First-principles data

At the r2SCANh level, ZnGeAsP (space group Cc) shows a calculated E_gap of 1.67 eV.
At the HSE06 hybrid DFT level, Ga3RhLa (space group I4mm) shows a DOS within ~0.4 eV of EF of 0.468 states/eV per atom.
At the r2SCAN+rVV10 level, P substituting for N in Zr6CN (space group P-31c) (1 in 4) shows a DOS within ~0.4 eV of EF of 0.810 states/eV per atom.
According to r2SCAN meta-GGA, OsYNa2O6 (space group P21/c) has an avg. Bader charge (Na) of 0.89 e, an avg. Bader charge (Y) of 2.23 e, an avg. Bader charge (Os) of 2.82 e and an avg. Bader charge (O) of -1.14 e.